Simulation summary

NiTa4Te4 (#55); r2SCAN+rVV10; density 9.28 g/cm^3
AgCuSb (#216); GGA-PBEsol; density 8.160 g/cm^3; average distance from each atom to its closest neighbor 2.686 Å; unit-cell edge length a 6.203 Å; avg. NN distance at the Cu site (4 neighbors) 2.686 Å
neodymium heptatantalate (#1); HSE; density 7.85 g/cm^3; energy relative to competing phases 21 meV atom⁻¹
AgInI2 (#113); r2SCAN+rVV10; density 5.15 g/cm^3; energy relative to competing phases 163 meV atom⁻¹; cohesive energy Ec 2.46 eV atom⁻¹
CaGa2 (P63/mmc), no spin; r²SCAN; density 4.73 g/cm^3; cohesive energy Ec 3.19 eV atom⁻¹; total DOS at the Fermi energy 0.092 per eV per atom
CdBeO2 (I-42d); r²SCAN; density 6.15 g/cm^3; energy relative to competing phases 108 meV atom⁻¹; cohesive energy Ec 4.65 eV atom⁻¹
Ca3ZnFe12Ti16O48 (P1); r2SCAN+U; density 4.74 g/cm^3; energy relative to competing phases 48 meV atom⁻¹
BiRhTeO6 (#163); r²SCAN; density 7.52 g/cm^3; energy relative to competing phases -20 meV atom⁻¹; cohesive energy Ec 4.16 eV atom⁻¹
MgNi2O4 (#141); r2SCAN+U; density 4.90 g/cm^3; energy relative to competing phases 37 meV atom⁻¹
BiP2O6F (P21/c); r2SCAN+rVV10; density 4.89 g/cm^3; energy relative to competing phases -8 meV atom⁻¹; cohesive energy Ec 5.04 eV atom⁻¹
cobalt distannide (#225), biaxially strained by +0.5% in the (001) plane; r²SCAN; density 8.448 g/cm^3; average distance from each atom to its closest neighbor 2.665 Å; minimum first-shell distance around Sn 2.665 Å; d_max from Sn to its first coordination shell 2.665 Å; εzz (z normal to the (001) plane) -0.360 %
Pt3Sb (#139); r²SCAN; density 17.46 g/cm^3; energy relative to competing phases 78 meV atom⁻¹; cohesive energy Ec 5.06 eV atom⁻¹; total DOS at the Fermi energy 0.14 per eV per atom
GeNbO4 (P1); r²SCAN; density 5.40 g/cm^3; energy relative to competing phases 95 meV atom⁻¹; cohesive energy Ec 5.88 eV atom⁻¹
Zr6SnSi2 (#127); r²SCAN; density 6.49 g/cm^3; energy relative to competing phases 47 meV atom⁻¹; cohesive energy Ec 5.90 eV atom⁻¹; total DOS at the Fermi energy 0.45 per eV per atom
Ca4SnSb3 (P3m1); r²SCAN; density 4.10 g/cm^3; energy relative to competing phases 94 meV atom⁻¹; cohesive energy Ec 3.37 eV atom⁻¹; total DOS at the Fermi energy 0.34 per eV per atom
ordered Hg0.5Cd0.5O (#12); r2SCAN+rVV10; density 9.53 g/cm^3; energy relative to competing phases -13 meV atom⁻¹; cohesive energy Ec 2.84 eV atom⁻¹
amorphous Hf86La14 oxynitride with 6% N; r2SCAN+rVV10 (remark: a learned potential made the glass); density 9.165 g/cm^3; elastic modulus (E) 141.983 GPa; mean coordination of the cations 6.466; average bond distance 2.180 Å; ΔEf -3.624 eV atom⁻¹
amorphous W3Si2; r²SCAN (remark: a learned potential made the glass); density 13.586 g/cm^3; mean coordination number (MCN) 12.06; average bond distance 2.766 Å; ΔEf 0.116 eV atom⁻¹
HfZrCuZn (#99); r²SCAN; density 9.451 g/cm^3; average distance from each atom to its closest neighbor 2.797 Å; unit-cell edge length a 3.219 Å; c-axis length 6.761 Å; avg. NN distance at the Cu site (14 neighbors) 3.011 Å
Zr3Te2I6 (#164); r2SCAN+rVV10; density 5.63 g/cm^3; energy relative to competing phases 32 meV atom⁻¹; cohesive energy Ec 3.94 eV atom⁻¹; total DOS at the Fermi energy 0.47 per eV per atom
Sr2FeN2 (P-1); r²SCAN; density 4.65 g/cm^3; energy relative to competing phases 12 meV atom⁻¹; cohesive energy Ec 4.31 eV atom⁻¹
amorphous Hf-Al-Sr-O (cation ratio Hf:Al:Sr = 41:31:28); r2SCAN+rVV10 (remark: a learned potential made the glass); density 6.161 g/cm^3; elastic modulus (E) 105.573 GPa; mean coordination of the cations 5.774; average bond distance 2.187 Å; ΔEf -3.476 eV atom⁻¹
La5Cr5O14 (#15); r2SCAN+U; density 6.67 g/cm^3; energy relative to competing phases 46 meV atom⁻¹
InB (#164); r²SCAN; density 5.97 g/cm^3; cohesive energy Ec 4.21 eV atom⁻¹; total DOS at the Fermi energy 0.23 per eV per atom
CuCdMnPtO6 (#51); r2SCAN+rVV10; density 8.09 g/cm^3; energy relative to competing phases 18 meV atom⁻¹; cohesive energy Ec 4.49 eV atom⁻¹
Rh2Al3 (#139); r²SCAN (remark: elastically unstable); density 6.95 g/cm^3
FrNpTe2 (#194); r2SCAN+rVV10; density 7.09 g/cm^3
Sr8Rh3NbO16 (#121); r²SCAN; density 5.80 g/cm^3
Ru5Al7Si (#107); r²SCAN; density 6.89 g/cm^3; energy relative to competing phases 41 meV atom⁻¹; cohesive energy Ec 5.44 eV atom⁻¹; total DOS at the Fermi energy 0.17 per eV per atom
amorphous Ti-Ta-O (cation ratio Ti:Ta = 62:38); r2SCAN+rVV10 (remark: a learned potential made the glass); density 5.716 g/cm^3; elastic modulus (E) 105.786 GPa; mean coordination of the cations 5.661; average bond distance 1.951 Å; ΔEf -3.175 eV atom⁻¹
BiIn24As7O56 (C2); r²SCAN; density 7.17 g/cm^3; energy relative to competing phases 40 meV atom⁻¹; cohesive energy Ec 4.35 eV atom⁻¹
ordered GeSe0.5S0.5 (#160); r2SCAN+rVV10; density 4.90 g/cm^3; energy relative to competing phases 81 meV atom⁻¹; cohesive energy Ec 3.66 eV atom⁻¹